First-principles data

With r²SCAN, we obtain for LiCrS2 (P-3m1) a magnetic moment per formula unit of 0.00 μB.

Calculations on Ni7Te4 (Immm) with r²SCAN (remark: the magnetic order is undecided) yield a total spin moment of 0.00 μB per formula unit.

With r²SCAN, we obtain for Mn3Ga2Al2 (I4/mmm) a magnetic moment per formula unit of 3.42 μB.

Calculations on ThGa2 (P4/nmm) with GGA-PBE yield a total magnetic moment per formula unit of 0.00 μB.

With DFT-LDA, we obtain for USbSe (P4/nmm) a net magnetic moment of 2.52 μB/formula unit.

Calculations on Mg2CdTe3 (Cc) with r2SCAN+rVV10 yield a net magnetic moment of 0.00 μB per formula unit.

With GGA-PBEsol, we obtain for Co5Ge (Cmmm) a total spin moment of 6.02 μB/formula unit.

With r2SCAN+U, we obtain for TiRuOsO6 (P42nm) a magnetic moment of 0.04 μB/formula unit.